{"compound": "Cs₂S₂O₆", "space_group": "P6₃mc", "method": "r2SCAN+rVV10", "theoretical energy gap [eV]": 6.1}
{"compound": "CuGd₂KSe₄", "space_group": "Cmcm", "method": "HSE", "theoretical energy gap [eV]": 1.7}
{"compound": "NbW₅Ta₆", "space_group": "Immm", "method": "r2SCAN+SOC", "theoretical energy gap [eV]": 0.0}
{"compound": "Hf2TiPt9", "space_group": "P-3m1", "system": "-2.25% biaxial strain in the (0001) plane", "method": "LDA", "theoretical energy gap [eV]": 0.0}
{"compound": "MgLi₂H₄", "space_group": "I4/mmm", "method": "GGA-PBEsol", "theoretical energy gap [eV]": 2.1}
{"compound": "TlCaSbI6", "space_group": "P312", "method": "HSE", "theoretical energy gap [eV]": 2.5}
{"compound": "Si2CGe", "space_group": "P3m1", "method": "LDA", "theoretical energy gap [eV]": 0.0}
{"compound": "V2CoPd", "space_group": "P4/mmm", "method": "r2SCAN+rVV10", "theoretical energy gap [eV]": 0.0}
{"compound": "adamite-type Zn₂PO₅H", "method": "HSE", "theoretical energy gap [eV]": 5.2}
{"compound": "Na2Ti6O13", "space_group": "C2/m", "system": "on the r2SCAN structure", "method": "an optimally tuned hybrid", "theoretical energy gap [eV]": 5.1, "observed": "band gap = 3.5 eV (powder)"}
{"compound": "IrPdBr₆", "space_group": "C2/m", "method": "HSE", "theoretical energy gap [eV]": 0.5}
{"compound": "SnCdAg₂Se₃S", "space_group": "Pc", "method": "r2SCAN+rVV10", "theoretical energy gap [eV]": 0.6}
{"compound": "Bi₂BaO₆", "space_group": "Pmma", "method": "r2SCANh", "theoretical energy gap [eV]": 0.2, "observed": "Bi2BaO6 (P-31m): optical gap = 1.93 eV (diffuse reflectance)"}
{"compound": "V₃HfS₅Te₃", "space_group": "P3m1", "method": "PBEsol+DMFT", "theoretical energy gap [eV]": 0.0}
{"compound": "Cr₂HgO₇", "space_group": "P3₂", "method": "r2SCAN+rVV10", "theoretical energy gap [eV]": 2.1}
{"compound": "La2CoNi", "space_group": "P-6m2", "system": "2 + 2 superlattice", "method": "WC", "theoretical energy gap [eV]": 0.0}
{"compound": "K₂H₄CoS₂O₁₀", "space_group": "P1̄", "method": "HSE", "theoretical energy gap [eV]": 4.9}
{"compound": "MoPbCsF₆", "space_group": "Imma", "method": "HSE", "theoretical energy gap [eV]": 3.2}
{"compound": "PbCs₆F₈", "space_group": "R3̄", "method": "r²SCAN", "theoretical energy gap [eV]": 5.3}
{"compound": "Sn₄CsO₈", "space_group": "I4/m", "method": "r²SCAN", "theoretical energy gap [eV]": 0.0}
{"compound": "PbTiMoO6", "space_group": "P3", "method": "r2SCANh", "theoretical energy gap [eV]": 3.1}
{"compound": "In₂Ir₃Sc₂", "space_group": "R3m", "method": "r²SCAN", "theoretical energy gap [eV]": 0.0}
{"compound": "In₄SiS₄", "space_group": "Pa3̄", "method": "r²SCAN", "theoretical energy gap [eV]": 1.9}
{"compound": "GaIn₂La₂", "space_group": "C2/m", "method": "r²SCAN", "theoretical energy gap [eV]": 0.0}
{"compound": "In₃Cu₂Ti₃", "space_group": "P6̄2m", "method": "HSE", "theoretical energy gap [eV]": 0.0}
{"compound": "Mg3ZnO4", "space_group": "Cm", "method": "TASK", "theoretical energy gap [eV]": 4.5}
{"compound": "NZP-type CsZr₂P₃O₁₂", "method": "HSE", "theoretical energy gap [eV]": 6.4}
{"compound": "Sr₂P₂S₆", "space_group": "P2₁/c", "method": "HSE", "theoretical energy gap [eV]": 4.3}
{"compound": "Hg₂SICl", "space_group": "C2/m", "method": "HSE", "theoretical energy gap [eV]": 2.1}
{"compound": "VZn3", "space_group": "P4/mmm", "method": "r²SCAN", "theoretical energy gap [eV]": 0.0}
{"compound": "Nb₄Ti₃BaO₁₇", "space_group": "Cmcm", "method": "HSE", "theoretical energy gap [eV]": 3.8}
{"compound": "defect zincblende Si₃P₄", "system": "under biaxial strain of -1.5% in the (110) plane", "method": "HSE", "theoretical energy gap [eV]": 0.9}